DFT results

Crystal & Space group & Functional & Result \\
\hline
Ge1 K2 Rb1 Se3 & No. 12 & r2SCAN+rVV10 & cell volume V (Z = 4) 896.8 Å³; volume per atom 32.03 Å³ \\
TiTaNiAu & P4mm & LAK & cell volume V 64.42 Å³; number of formula units Z 1; volume per atom 16.10 Å³ \\